According to r²SCAN+rVV10, Sb3 Sc4 (I4̄3d, cubic) has a net moment per formula unit of 2.89 μB.